First-principles data

monoclinic Cs2KRh(CN)6 (P21/c), positive charge carriers (holes) by r²SCAN + spin-orbit coupling (remark: The holes are so heavy that they may hop rather than move in bands, which the calculation assumes) => maximum S²σ/τ at 300 K 0.74 ×10¹⁰ W/(m K² s), maximum S²σ/τ at 600 K 0.66 ×10¹⁰ W/(m K² s), maximum S²σ/τ at 900 K 0.69 ×10¹⁰ W/(m K² s)
KPt2S3 (R-3m) by r2SCAN => ΔE(VB1–VB2) 0.21 eV
tetragonal Tl2CdGeS4 (I-42m) by WC => electron effective mass 0.41 mₑ
orthorhombic HfTi2NiIr2Al3 (Amm2) by r2SCAN => optical reflectivity R at 450 nm 51 %, optical reflectivity R at 550 nm 53 %, optical reflectivity R at 633 nm 57 %, optical reflectivity R at 650 nm 57 %